First-principles data

Ni3Pd4 [R-3m, no. 166] | MACE-MPA-0 (machine-learned potential) | cell volume V (hexagonal axes, 21 atoms): 287.0 Å³ | volume per atom: 13.67 Å³
B6Ge [R-3m, no. 166] | DFT-PBEsol | cell volume V (hexagonal axes, 42 atoms): 395.1 Å³
B2CoFe4P [I4/mcm, no. 140] | DFT-r2SCAN | cell volume V: 302.7 Å³ | number of formula units Z: 4
O4WY [P-1, no. 2] | r²SCANh | cell volume V (Z = 2): 156.2 Å³